Simulation summary

## AlCu2 [I4/mmm]
r2SCAN results
conventional cell volume (6 atoms): 73.80 Å³

## Cd4S3Se [P-43m]
PET-OMAD-S (machine-learned potential) results
conventional cell volume (8 atoms): 204.4 Å³

## orthorhombic platinum silicide [Pnma]
r²SCAN+rVV10 results
conventional cell volume: 119.6 Å³
number of atoms in the cell: 8

## C16H22S8 [P-1]
r²SCAN+D3(BJ) results
conventional cell volume (Z = 1): 539.8 Å³

## In5MgSc2 [Amm2]
r2SCAN results
conventional cell volume (Z = 2): 359.5 Å³
volume per atom: 22.47 Å³

## CuInSTe [Cc]
r²SCAN+rVV10 results
conventional cell volume: 400.5 Å³
number of atoms in the cell: 16

## GeO4Si [Cmmm]
rigid-ion Morse (force field) results
conventional cell volume: 106.4 Å³
number of formula units Z: 2
volume per atom: 8.868 Å³

## CoI6Pb2 [C2/m]
rVV10 results
conventional cell volume: 709.4 Å³
number of atoms in the cell: 18
volume per atom: 39.41 Å³

## S7SeW4 [Cm]
GFN1-xTB (tight binding) results
conventional cell volume: 414.3 Å³
number of formula units Z: 2

## CClHg2N [P4/nmm]
r²SCAN+rVV10 results
conventional cell volume: 273.4 Å³
number of formula units Z: 2

## AlCu2GaTe4 [I-4]
r²SCAN+rVV10 results
conventional cell volume: 431.5 Å³
number of formula units Z: 2

## PbFeO2 [P4/mmm]
PBE results
conventional cell volume (Z = 1): 57.18 Å³